Computed values

DD-RSH-CAM run on Ag2Ta4O11 (R-3c), Ni on Ta's site, site 6b at 0 0 0 finished: ε(0/3−) − Ev = 0.90 eV, Ec − ε(0/3−) = 4.20 eV
DD-RSH-CAM run on CuIn₂PS₂ (I-4m2, No. 119), P_S defect (remark: further charges may be stable) finished: ε(0/−) − Ev = 0.95 eV, Ec − ε(0/−) = 0.40 eV
HSE06 run on Ba₂Nb₂O₇ (Cmc2₁, No. 36), vanadium replacing Nb, position 4a, x/a = 0, y/b = 0.34, z/c = 0.45 finished: ε(0/−) − Ev = 2.77 eV, Ec − ε(0/−) = 1.48 eV
HSE06 run on Cu₂In₂SeS₃ (C2, No. 5), In_Cu defect (remark: further charges may be stable) finished: ε(2+/+) − Ev = 1.04 eV, Ec − ε(2+/+) = 0.04 eV, ε(+/0) − Ev = 1.08 eV, Ec − ε(+/0) = 0.01 eV